First-principles data

- hexagonal LiCa₂Mg₃ (P6₃/mmc, no. 194), spin-orbit: if heavy: phonons alone in r2SCAN, at 300 K phonon-limited electrical resistivity at room temperature (r2SCAN, including any spin-orbit correction) 11.68 micro-ohm cm, electronic mean free path ℓ at room temperature from r²SCAN, with any spin–orbit coupling correction included 12.8 nm
- orthorhombic YSnGe (Cmcm, no. 63), spin-orbit: if heavy: the Boltzmann equation for a metal (on r2SCAN's electron-phonon coupling, with PBEsol's spin-orbit correction) phonon-limited electrical resistivity at room temperature (r2SCAN, including any spin-orbit correction) 19.53 micro-ohm cm, smallest principal value of the phonon-limited resistivity tensor at room temperature 12.31 micro-ohm cm, ρ_max/ρ_min over crystal directions 4.52, electronic mean free path ℓ at room temperature from r²SCAN, with any spin–orbit coupling correction included 8.2 nm, electron Drude lifetime τD at room temperature from r2SCAN, with spin–orbit correction if any 9.3 fs, ρ(300 K) for 8 nm × 8 nm wire (r2SCAN, SOC-corrected where applicable) 22.9 micro-ohm cm